DFT results

compound, symmetry, case, method, remark, result, measured
F-43m NiMnSb(100) on I41md NbP(001), -, -, r2SCAN+rVV10, -, shortest interfacial contact distance 2.25 angstrom, -
HoMoO4F, P21/c, -, r2SCAN shifted to the HSE06 gap, -, long-wavelength refractive index 1.96; clamped-ion dielectric permittivity ε(∞) 3.84; refractive index n (λ = 589 nm) 2.00; Δn (long-wavelength limit) 0.068; birefringence Δn at 589 nm 0.075; νd 31, -
ScSbO4, P-421m, -, r2SCAN+rVV10, -, atomic volume 11.7 Å3/atom, -
AgNa2Sb, Cmcm, conduction electrons, HSE06+SOC, -, maximum PF/τ at 300 K 8.6 ×10¹⁰ W/(m K² s); maximum PF/τ at 600 K 26 ×10¹⁰ W/(m K² s); maximum PF/τ at 900 K 48 ×10¹⁰ W/(m K² s), -
Bi2NaO6Sc, R3, -, SevenNet-0 (machine-learned potential), without LO-TO splitting, highest phonon wavenumber at q = 0 (without LO–TO splitting) 497 cm⁻¹, -
Ba11Cd8Bi14, C2/m, -, r2SCAN+rVV10, -, 5p-projected electron count per Ba site in the occupied bands 6.0; occupied Ba 5p band center relative to the Fermi level -14.09 eV; 4d-projected electron count per Cd site in the occupied bands 10; occupied Cd 4d band center relative to the Fermi level -9.12 eV; 6s-projected electron count per Bi site in the occupied bands 1.9; occupied Bi 6s band center relative to the Fermi level -10.62 eV, -
Li2YTl, Fm-3m, -, r²SCAN, -, "Re(ε) at 633 nm 8.4; optical dielectric constant (imaginary part, 633 nm) 16", -
NiPt9Rh2, P4/mmm, -, r2SCAN+SOC, -, net spin magnetization 0.44 T, -
zinc-blende GaN, F-43m, -, "the study of doping limits (r2SCAN, against HSE06's band edges)", -, E_CBM − E_pin for n-type doping -1.51 eV; p-type pinning energy relative to the VBM 0.10 eV; doping limit (lesser of n-type and p-type) -1.51 eV, -
In3La4, I4/mmm, -, "r2SCAN, for the best-conducting or the mean polarisation", above a zero of ε1 at 0.51 eV that is too damped to count, lowest plasmon energy (best-conducting or mean polarization) 11.54 eV, -
Ca2O4Si, P2_1/m, -, r²SCAN, -, B/G 2.53; longitudinal elastic wave velocity (vl) 6.24 km/s; transverse speed of sound 3.17 km/s; average speed of sound 3.56 km/s; Debye temp. 451 K; theoretical minimum κL 1.3 W/(m K), -
Fe2Ga2Ge3, P4/nmm, -, r²SCAN, -, magnetic moment 0.00 Bohr magnetons per atom, -
FeCoNiPt, Pmmm, -, r²SCAN, -, Fermi-level density of states g(EF) in the presence of SOC 0.50 per eV per atom; binding energy per atom relative to free atoms (SOC included) 4.95 eV atom⁻¹, -
YAM (Al2O9Y4), -, H at an interstitial site (H_i), r2SCAN with HSE06 band edges, further charges may be stable, transition level (+1/-1) above Ev 3.86 eV; transition level (+1/-1) below Ec 2.18 eV, -
Ga3InO6, Cm, -, r²SCAN, -, orientationally averaged static dielectric constant ε(0) 13.4; average polar phonon energy 57 meV; average phonon energy ⟨ħω⟩ 46 meV, -
C11H15BO3, P-1, -, r2SCAN+rVV10, -, formation enthalpy -0.37 eV atom⁻¹, -
CsLaTe3Zn, Cmcm, -, r2SCAN+SOC, -, intrinsic conductivity normalised by the relaxation time τ at 900 K 0.00011 ×10¹⁸ per Ω m s, -
Ca3Hf2P6Sc, C2/m, -, r²SCAN, -, Ca 3d projected DOS at the Fermi level (states/eV per Ca atom) 0.095; Sc 3d projected DOS at the Fermi level (states/eV per Sc atom) 0.10; Hf 5d projected DOS at the Fermi level (states/eV per Hf atom) 0.10; P 3p projected DOS at the Fermi level (states/eV per P atom) 0.32, -
C18H18Bi2Br6S4, P-1, -, r2SCAN+rVV10, -, shortest C–H bond length 1.08 angstrom; shortest C–C bond length 1.21 angstrom; shortest C–S bond length 1.76 angstrom; shortest Bi–Br bond length 2.72 angstrom, -
Ba3SrSi2O8, P-3m1, -, r²SCAN, -, G 41.7 GPa; modulus of elasticity 107 GPa; Poisson ratio 0.28; mass density 5.06 g cm⁻³; bulk modulus of elasticity 81.6 GPa; universal anisotropy index A^U 0.81, -
HfO4Ti, P-1, conduction electrons, HSE06+SOC, "The electrons are so heavy that they may hop rather than move in bands, which the calculation assumes", maximum PF/τ at 300 K 13 ×10¹⁰ W/(m K² s); maximum PF/τ at 600 K 17 ×10¹⁰ W/(m K² s); maximum PF/τ at 900 K 18 ×10¹⁰ W/(m K² s), -
CoNiTi2, Amm2, -, r²SCAN, -, mean atoms-in-molecules (AIM) basin volume for Ti 10.1 Å3; mean atoms-in-molecules (AIM) basin volume for Co 16.7 Å3; mean atoms-in-molecules (AIM) basin volume for Ni 16.3 Å3, -
alpha-Bi2O11Ti4, -, -, r²SCAN, -, energy above the convex hull 0.0 meV atom⁻¹; atomization energy per atom 5.96 eV atom⁻¹; mass density 6.24 g cm⁻³; formation energy with SOC -2.699 eV atom⁻¹, "density 6.1 g/cm³ (single crystal, pycnometric)"
NiO6PbSi2, C2/c, -, r2SCAN+U, -, shortest Si–O bond length 1.60 angstrom; shortest Ni–O bond length 2.07 angstrom; shortest Pb–O bond length 2.40 angstrom, -
MnCrGeO6, P42nm, "(101) surface, ending in O over Cr, O, O and Mn, from the bulk band edges", r2SCAN+U, -, surface electron affinity χ 6.91 eV, -
Ag3InAl2Se6, I-4, -, B3PW91, -, calculated energy band gap 2.01 eV, -
Y2CoIrB2N2, P-4m2, -, r²SCAN, -, Y 4d projected DOS at the Fermi level (states/eV per Y atom) 0.16; Co 3d projected DOS at the Fermi level (states/eV per Co atom) 0.72; Ir 5d projected DOS at the Fermi level (states/eV per Ir atom) 0.26; B 2p projected DOS at the Fermi level (states/eV per B atom) 0.050; N 2p projected DOS at the Fermi level (states/eV per N atom) 0.027, -
SeSn2Te2, R-3m, -, r2SCAN+rVV10, -, G 10 GPa; modulus of elasticity 29 GPa, -
orthorhombic GeS, -, [001] axis strained uniaxially by +0.8%, r2SCAN+rVV10, without LO-TO splitting, highest phonon wavenumber at q = 0 (without LO–TO splitting) 339 cm⁻¹, -
C15H10BrClO, P-1, -, r2SCAN+rVV10, -, CBM effective mass 6.00 mₑ, -
Ba2O3Pd, Immm, "(001) face, t_film = 19.8 Å", PBEsol, -, DOS within ~0.2 eV of EF 0.137 states/eV per atom, -
Mg5Se4Te, Immm, "+2% (100) biaxial strain, out-of-plane dimension fixed", r2SCAN+SOC, -, calculated energy band gap 1.26 eV, -